Calculated properties

Compound & Space group & Method & Result \\
\hline
C₅FeSe₅ & C2/c, #15 & LDA+U & cell volume V 903.2 Å³; number of formula units Z 4; volume per atom 20.53 Å³ \\
Hg₃ZnS₂Te₂ & Amm2, #38 & WC & cell volume V 450.9 Å³; number of atoms in the cell 16 \\
gallium(III) arsenide (GaAs) & P4₂/mnm, #136 & SCAN+rVV10 & cell volume V 190.2 Å³; number of formula units Z 4; volume per atom 23.77 Å³ \\
SrSc₂ZrO₆ & P4/mmm, #123 & TM & cell volume V 127.3 Å³; number of atoms in the cell 10 \\
TaNbPt2Pd8 & C2/m & r²SCAN+rVV10 & cell volume V 362.0 Å³; number of formula units Z 2; volume per atom 15.09 Å³ \\
Fe2W2MoO12 & P-1 & r²SCAN+U & cell volume V (Z = 2) 586.2 Å³ \\
RbNiO2 & Ima2 & r²SCAN+U & cell volume V 259.4 Å³; number of formula units Z 4 \\
ZrFe3Co2 & Imm2 & r²SCAN-L & cell volume V 156.4 Å³; number of atoms in the cell 12 \\